DFT results

When silver zinc indium sulfide (Ag2ZnIn2S5) [C2] is calculated with HSE06 hybrid DFT, the computed bandgap energy is 1.59 eV.
When the Mössbauer hyperfine parameters of 121Sb in YTiSbO6 [P-31c] is calculated with r2SCAN meta-GGA, the isomer shift (IS) at the Sb site relative to InSb is 8.28 mm/s, the e²qQ for Sb is -1.16 mm/s, the principal EFG component Vzz at the Sb site is 2.64 ×10²¹ V/m² and the asymmetry parameter of the electric field gradient at Sb is 0.00.
We ran r2SCAN meta-GGA on MgV2Pt9 [P4/mmm] and found that its density of states at the Fermi level with spin-orbit coupling is 0.71 per eV per atom and its atomization energy per atom with SOC is 5.34 eV atom⁻¹.
We ran r2SCAN meta-GGA on vanadium cobalt phosphide (V2Co12P7) [P-6] and found that its formation energy is -0.55 eV atom⁻¹.
We ran r2SCAN meta-GGA on calcium nickel iridium arsenide (Ca2Ni3IrAs4) [P-4m2] and found that its Js is 0.055 T and its DOS spin polarization at EF is -11 %.
When Ni(NH2SO3)2·4H2O [P-1] is calculated with r2SCAN+U+rVV10, the convex hull distance ΔE_hull is 60 meV/atom and the D_calc is 2.26 g/cc.
When calcium yttrium copper sulfide (CaYCuS3) [Pnma] is calculated with r2SCAN meta-GGA, the volume is 21.3 Å³/atom.
When BaLa2CoO5 [Immm] is calculated with r2SCAN+U, the convex hull distance ΔE_hull is 18 meV/atom and the D_calc is 6.55 g/cc.